Ti2HfRh3 [P4/mmm, tetragonal] by r2SCAN → resistivity times mean free path, ρλ (along c) 20.88 10⁻¹⁶ Ω m²